MACE-MPA-0 (machine-learned potential) predicts that Fe2 Pd1 (Cmmm, #65) has a cell volume (Z = 4) of 160.0 Å³ and a volume per atom of 13.33 Å³.

MACE-MPA-0 (machine-learned potential) gives Ge1 Hf1 Ta1 (Ima2, #46) a unit cell volume (12 atoms) of 215.9 Å³.

r2SCAN+rVV10 predicts that InBi (indium bismuthide) (P4/nmm, #129) has a volume of the unit cell of 122.0 Å³ and a number of formula units Z of 2.

GGA-PBE gives Ge1 Ir1 La1 (P6_3/mmc, #194) a conventional cell volume (6 atoms) of 136.0 Å³.

r²SCAN gives HoP (Fm-3m) a volume of the unit cell of 178.8 Å³ and a number of formula units Z of 4.

PET-OMat-S (machine-learned potential) predicts that Au1 In4 Pd7 (P-6m2, #187) has a cell volume of 209.7 Å³ and a number of atoms in the cell of 12.

r2SCAN+D3(BJ) predicts that beta-gallium selenide has a unit cell volume of 196.1 Å³ and a number of atoms in the cell of 8.

r²SCAN predicts that Ge3 Ni1 P4 (P-43m, #215) has a conventional cell volume of 151.0 Å³, a number of atoms in the cell of 8 and a volume per atom of 18.87 Å³.

r²SCAN gives LaNi2Ga2 (I4/mmm) a volume of the unit cell of 173.4 Å³ and a number of formula units Z of 2.

SOGGA predicts that Ag1 Ga2 Na1 Se4 (I-4, #82) has a unit cell volume of 400.8 Å³ and a number of atoms in the cell of 16.

HSEsol predicts that Pd2CuAl (Pmmm) has a volume of the unit cell of 53.23 Å³ and a number of formula units Z of 1.

r2SCAN+rVV10 gives H1 Mn3 O5 Sc1 (P-3m1, #164) a conventional cell volume of 231.4 Å³ and a number of formula units Z of 2.